DFT results

r²SCAN gives tetragonal Cu2BaLi4 (P4/mmm, no. 123) a unit cell volume (Z = 1) of 148.3 Å³.